PET-OMAD-S (machine-learned potential) predicts that Sr2AgBi in #225 has a volume of the conventional unit cell of 498.0 Å³ and a number of atoms in the cell of 16.
r²SCAN+rVV10 gives C16H24N6O10 in #2 a volume of the unit cell (56 atoms) of 469.8 Å³.